Within r2SCAN, orthorhombic LiBa2Al(CN2)4 (P212121) is found to have a hole effective mass along a of 2.1 m_e, a hole effective mass along [010] of 2.8 m_e and a c-axis hole mass mh,c of 25 m_e.

cubic HfIr2Zn (Fm-3m) was studied in r2SCAN, where its shortest Hf–Ir distance equals 2.71 Å and its shortest Ir–Zn distance equals 2.71 Å.

orthorhombic LaAsS3(010) (Pna21) (top layer S, then 2 S, from the bulk band edges) was studied in r2SCAN, where its surface EA equals 3.24 eV.

chalcopyrite MgSnP2 was studied in derived from HSE06, and from the study of doping limits (r2SCAN, against HSE06's band edges), where its energy difference between the n-type and p-type doping limits equals 1.28 eV.